Simulation summary

When the (10$\bar{1}$0) facet of nickel tungsten phosphide (NiWP$_{2}$) (No. 194) (t$_{film}$ = 14.4 Å) is calculated with DFT (PBEsol), the density of states within about 0.2 eV of the Fermi level is 0.427 states/eV per atom.

We ran r²SCAN+rVV10 on Cu$_{2}$MnSnTeSe$_{3}$ (No. 8) and found that its shear modulus is 20.6 GPa, its Young's modulus is 55.3 GPa, its Poisson ratio is 0.35, its density is 5.61 g/cm³, its hydrostatic bulk modulus is 59.9 GPa and its universal anisotropy index is 0.95.

We ran r²SCAN+rVV10 on the interface between Na(110) and Sc-terminated ScB$_{2}$(0001) (aluminium diboride structure) and found that its work of separation is 1.01 J/m², its work of adhesion (at most twice the metal's surface energy) is 0.53 J/m², its contact angle is 0 degrees and its spacing is 3.13 Å.

When In2Ga3As3Bi2 (R3m) is calculated with N12, the energy of formation is -0.05 eV per atom.

When tetragonal ordered CdTe$_{0.25}$Se$_{0.25}$S$_{0.5}$ (I$\bar{4}$) is calculated with r²SCAN+rVV10, the energy of formation is -0.69 eV per atom.

When Ga$_{4}$AsP$_{3}$ (No. 215) is calculated with DFT (r2SCAN), the rms displacement along one axis at 0 K (Ga) is 0.042 Å, the rms displacement along one axis at 0 K (As) is 0.039 Å and the rms displacement along one axis at 0 K (P) is 0.046 Å.

We ran r²SCAN + SOC on conduction-band electrons in trirutile-type magnesium bismuthate (remark: The undoped crystal's own electrons and holes change the coefficient by 10 μV/K or more up to 10¹⁸ per cm³ at 300 K, up to 10¹⁹ at 600 K and up to 10¹⁹ at 900 K, and the second set's often at heavier doping and lower temperature too. Those values hang on the gap, and on giving electrons and holes the same relaxation time. r2SCAN usually makes a gap too narrow. HSE06 gives these bands a gap of 1.09 eV) and found that its Seebeck coefficient at 300 K (doping 1e+18 per cm³) is -235 μV/K, its Seebeck coefficient at 300 K (doping 1e+19 per cm³) is -111 μV/K and its Seebeck coefficient at 300 K (doping 1e+20 per cm³) is -31 μV/K.

When Na4AgAt5 (R-3m) is calculated with r²SCAN+rVV10, the energy above hull is 17 meV/atom, the density is 6.02 g/cm³ and the formation energy with spin-orbit coupling is -0.914 eV/atom.

We ran DFT (r2SCAN) on intermetallic Hf$_{2}$TaMn$_{9}$ (No. 166) and found that its energy of formation is 0.02 eV per atom.

When BaSrRh2Ge2 (P4mm) is calculated with r²SCAN+rVV10, the width of hyperbolic range is 0.00 eV and the mean interband ε2 from 800 to 2500 nm is 20.

We ran DFT (PBEsol) on intermetallic Cr$_{5}$Fe$_{3}$ (No. 65) and found that its volume is 10.9 Å³ per atom.

We ran DFT (PBEsol) on BaNiSn3 (I4mm) and found that its lowest optical phonon at the zone centre (negative if imaginary) is 76.83 cm⁻¹.